Computed values

With DFT (r2SCAN), we obtain for AuRu3Sc in Pmma, orthorhombic a formation energy from the elements of -0.31 eV atom⁻¹.
With DFT (r2SCAN), we obtain for Nb3B2 in P4/mbm, tetragonal (remark: without LO-TO splitting) a highest phonon wavenumber at q = 0 (without LO–TO splitting) of 651 cm^-1.
Calculations on P42/mnm SnO2(101) on P42/mnm TiO2(100) with r2SCAN+rVV10 with HSE06 band edges yield a valence band discontinuity ΔE_v (positive if higher in SnO2) of -0.33 eV and a conduction band discontinuity ΔE_c (positive if higher in SnO2) of -0.85 eV.
With PET-OMat-S (machine-learned potential), we obtain for MnTe2 in Pnnm, orthorhombic a compression modulus of 139 GPa. Experiment gives MnTe2 (pyrite, Pa-3) a bulk modulus of 32.4 GPa.
With r2SCAN + SOC, we obtain for Co12Ca2P7 in P-6, hexagonal an anisotropy constant K of -0.16 MJ/m³, a MCA energy of -0.041 meV per magnetic atom and a spin magnetisation of 0.35 T.
Calculations on Ni2Sc3Ge4 in C2/m, monoclinic with DFT (r2SCAN) yield a bare conduction-electron plasma energy E_p of 2.87 eV, a minimum unscreened plasma energy over polarizations of 1.95 eV, a lowest plasmon frequency of 16.64 eV, a solar absorptivity of the opaque material of 48 %, a luminous transmittance T_lum for a 10 nm thin film of 26 % and a hyperbolic bandwidth of 0.00 eV.
With DFT (r2SCAN), we obtain for YEuSi4N7 in P63mc, hexagonal a convex hull distance ΔE_hull of 6 meV/atom, an E_coh per atom of 5.96 eV atom⁻¹ and a density of 4.89 g/cm³.
With r2SCAN+rVV10 and r2SCAN, we obtain for RhSbSe4 in C2/m an average energy of the polar longitudinal-optic modes of 19 meV.